Simulation summary

InGaV₂O₈ (C2/m, No. 12) by r2SCAN meta-GGA => atomic volume 12.5 Å^3/atom